Simulation summary

CaLaPdAg in No. 38 by MACE-MPA-0 (machine-learned potential) => lowest q = 0 optical phonon frequency ν_opt (minus sign if imaginary) 66.65 cm^-1
strontium hydrogen selenite in No. 2 by r2SCAN+rVV10 => effective mass of electrons at an angle of 7° to [110] 2.9 m0, conduction-band effective mass at 9° from the normal to the (001) plane 6.0 m0, effective mass of electrons at an angle of 11° to [1−10] 11 m0
MgHg2Se3 in Imm2, (100) surface, 4.3 Å film by HSE06 => surface energy γ 0.20 J/m²
luzonite-type In3GaAs4 in No. 215, Mg_Ga by DD-RSH-CAM => (0/-) thermodynamic transition level above the valence band edge 0.03 eV, (0/-) thermodynamic transition level below the conduction band edge 0.64 eV
TaNi2Se3 in No. 11 by r2SCAN+rVV10 => Ni-3d N(EF) per eV per Ni atom 0.77, Ta-5d N(EF) per eV per Ta atom 0.35, Se-4p N(EF) per eV per Se atom 0.28
TiNi2Si2 in P4/nmm by MACE-MPA-0 (machine-learned potential) => c44 63.06 GPa, ν_VRH 0.338, polycrystalline longitudinal sound velocity 6.419 km/s, isotropic aggregate VS 3.174 km/s, Debye temperature from elastic constants 447.8 K
In4PbBi3 in I4/mcm by r2SCAN+rVV10 => width of the energy range where the principal components of Re ε differ in sign 0.00 eV, mean interband ε″ (800–2500 nm) 101
Li2InNiF8 in No. 65 by r2SCAN+rVV10 => calculated band-gap energy 0.98 eV
Ca4Au3 in No. 166 by r2SCAN => width of the energy range where the principal components of Re ε differ in sign 0.00 eV, mean interband ε″ (800–2500 nm) 42
Ca2LaVN4 in No. 31 by r2SCAN => hole effective mass along a 0.96 m0, effective hole mass along the crystallographic c axis 2.2 m0, effective hole mass parallel to b 8.3 m0
MgCuAs in No. 186, (11-20) face, 8.2 Å film by r2SCAN => surface energy γ 0.90 J/m²
K4Ti3S14 in No. 15, (20-1) face, a half layer of K2S4 termination above S, Ti, S, S, S, K, S, Ti, S, K, S, S, S, Ti, S, K2S4 and S, from the bulk band edges by HSE06 => surface ionisation energy 5.37 eV